| Formula | Symmetry | Theory | Result |
|---|---|---|---|
| Cr23C6-type Ni₂₁Al₂B₆ | - | r2SCAN | conventional cell volume (Z = 4) 1111 Å³; volume per atom 9.580 Å³ |
| cubic BaTiO3 | Pm-3m | RPBE | unit-cell volume (5 atoms) 67.24 Å³; volume per atom 13.45 Å³ |
| orthorhombic Ti₃S | Cmcm, no. 63 | r2SCAN | volume of the unit cell (Z = 4) 241.8 Å³ |
| cubic Ra₂CeIrO₆ | Fm-3m, no. 225 | r2SCAN | unit-cell volume (Z = 4) 617.2 Å³ |